Simulation summary

β-HfB2O5 / r2SCAN meta-GGA / calculated density 6.85 g/cm^3 / formation energy ΔEcp relative to the most competing phases -24 meV/atom / cohesive energy (E_coh) 7.16 eV per atom
Sn3SiO5 in Cc / r2SCAN meta-GGA / calculated density 5.24 g/cm^3 / formation energy ΔEcp relative to the most competing phases 87 meV/atom / cohesive energy (E_coh) 5.04 eV per atom
Hg4CdMgP4 in C2/m / r2SCAN meta-GGA / calculated density 7.975 g/cm^3 / avg. NN distance rNN 2.578 Å / a 15.82 Å / cell length b 4.035 Å / c-axis lattice parameter 7.698 Å / angle between the a and c axes of the conventional cell 115.8 °
VSCl in C2/m / r2SCAN meta-GGA / calculated density 3.10 g/cm^3 / formation energy ΔEcp relative to the most competing phases -6 meV/atom / cohesive energy (E_coh) 4.40 eV per atom
melt-quenched amorphous Ge19S9Te72 / r²SCAN+rVV10 (remark: a learned potential made the glass) / mass density (ρ) 5.16 g/cm^3
Ga7CuBa2 in P-4m2 / r2SCAN meta-GGA / calculated density 6.29 g/cm^3
Pr2IrAg in P21/m, no spin / r2SCAN meta-GGA / calculated density 9.50 g/cm^3 / total density of states (TDOS) at EF 0.707 per eV per atom
amorphous Ta54Al29Ti17 oxide / r²SCAN+rVV10 (remark: a learned potential made the glass) / mass density (ρ) 6.122 g/cm^3 / Young modulus 109.816 GPa / mean number of nearest neighbours around a cation 5.305 / mean bond distance 1.914 Å / ΔEf -3.105 eV per atom
SrPdZn4 in F-43m / r2SCAN meta-GGA / calculated density 7.383 g/cm^3 / avg. NN distance rNN 2.742 Å / a 7.428 Å / avg. NN distance at the Zn site (6 neighbors) 2.626 Å
amorphous Fe55B19Al17C9 / r2SCAN meta-GGA (remark: a learned potential made the glass) / mass density (ρ) 6.159 g/cm^3 / average coordination number 11.395 / mean bond distance 2.433 Å / ΔEf 0.051 eV per atom
ZnAlAsTe in R3m / r2SCAN meta-GGA / calculated density 4.80 g/cm^3 / formation energy ΔEcp relative to the most competing phases 51 meV/atom / cohesive energy (E_coh) 3.10 eV per atom
Fe4CaGe6 in I-42m / r2SCAN meta-GGA / calculated density 6.70 g/cm^3
Zn3PbTe4 in R3m / r2SCAN meta-GGA / calculated density 5.858 g/cm^3 / avg. NN distance rNN 2.705 Å / a 4.364 Å / c-axis lattice parameter 47.11 Å / mean first-shell distance at the Te site 2.663 Å
Mg2Be2Se3S in Cm / r2SCAN meta-GGA / calculated density 3.390 g/cm^3 / avg. NN distance rNN 2.286 Å / a 12.84 Å / cell length b 3.811 Å / c-axis lattice parameter 6.815 Å / angle between the a and c axes of the conventional cell 99.50 °
magnesium hydride in Pnma / r2SCAN meta-GGA / calculated density 1.805 g/cm^3 / avg. NN distance rNN 1.978 Å / a 5.223 Å / cell length b 3.108 Å / c-axis lattice parameter 5.966 Å / smallest separation between any magnesium atom and another atom 1.968 Å; vs experimental value: MgH2 (P42/mnm): density = 1.4 g/cm³
BeZn3Se4 in P-43m / r²SCAN+rVV10 / calculated density 5.15 g/cm^3 / formation energy ΔEcp relative to the most competing phases 16 meV/atom / cohesive energy (E_coh) 3.31 eV per atom
ScHo3Li4Te8 in R-3m / r²SCAN+rVV10 / calculated density 6.00 g/cm^3 / formation energy ΔEcp relative to the most competing phases 8 meV/atom
In3SnO6 in R-3, no spin / r2SCAN meta-GGA / calculated density 6.88 g/cm^3 / cohesive energy (E_coh) 4.45 eV per atom / total density of states (TDOS) at EF 0.087 per eV per atom
Ti2ScNaO6 in R3 / DFT (PBEsol) / calculated density 3.976 g/cm^3 / avg. NN distance rNN 1.927 Å / a 5.242 Å / c-axis lattice parameter 13.67 Å / avg. NN distance at the Ti site (6 neighbors) 1.982 Å
ZnRhB4C16N16 in C2/m / r²SCAN+rVV10 / calculated density 1.85 g/cm^3 / formation energy ΔEcp relative to the most competing phases 589 meV/atom / cohesive energy (E_coh) 5.87 eV per atom
SnGaSbSe5 in C2/m, no spin / r²SCAN+rVV10 / calculated density 5.25 g/cm^3 / cohesive energy (E_coh) 3.28 eV per atom
chalcopyrite SnMgAs2 / r²SCAN+rVV10 / calculated density 4.44 g/cm^3 / formation energy ΔEcp relative to the most competing phases -24 meV/atom / cohesive energy (E_coh) 3.25 eV per atom
cesium hexafluorobismuthate in R-3 / r²SCAN+rVV10 / calculated density 5.34 g/cm^3 / formation energy ΔEcp relative to the most competing phases -123 meV/atom / cohesive energy (E_coh) 3.53 eV per atom
Hf2SiAsTe2 in P-4m2 / r²SCAN+rVV10 / calculated density 8.63 g/cm^3 / cohesive energy (E_coh) 5.22 eV per atom / total density of states (TDOS) at EF 0.21 per eV per atom
Ti4HfN4 in C2/m / r2SCAN meta-GGA / calculated density 7.11 g/cm^3 / formation energy ΔEcp relative to the most competing phases 52 meV/atom / cohesive energy (E_coh) 6.68 eV per atom / total density of states (TDOS) at EF 0.57 per eV per atom
Pd2CuCd in P4/mmm / DFT (PBEsol) / calculated density 10.99 g/cm^3 / formation energy ΔEcp relative to the most competing phases 0 meV/atom / total density of states (TDOS) at EF 0.24 per eV per atom
Sr2RbAs5 in Cmc2_1 / r²SCAN+rVV10 / calculated density 4.73 g/cm^3 / formation energy ΔEcp relative to the most competing phases 24 meV/atom / cohesive energy (E_coh) 3.35 eV per atom
Ta3K2Cl9 in C2/m / r2SCAN meta-GGA / calculated density 4.29 g/cm^3 / formation energy ΔEcp relative to the most competing phases -33 meV/atom / cohesive energy (E_coh) 4.41 eV per atom
melt-quenched amorphous Zr0.37Al0.34Ta0.29O1.975 / r²SCAN+rVV10 (remark: a learned potential made the glass) / mass density (ρ) 5.74 g/cm^3
BiPbSr4Ba2ON in Pmmm / r²SCAN+rVV10 / calculated density 6.01 g/cm^3 / formation energy ΔEcp relative to the most competing phases 39 meV/atom / cohesive energy (E_coh) 3.91 eV per atom / total density of states (TDOS) at EF 0.00 per eV per atom
melt-quenched amorphous Ge28In10S28Te34 / r²SCAN+rVV10 (remark: a learned potential made the glass) / mass density (ρ) 4.752 g/cm^3 / Young modulus 25.963 GPa / average coordination number 2.923 / mean bond distance 2.556 Å / ΔEf -0.167 eV per atom
Ag12Hg6PdGe5S24 in P1 / r²SCANh / calculated density 5.64 g/cm^3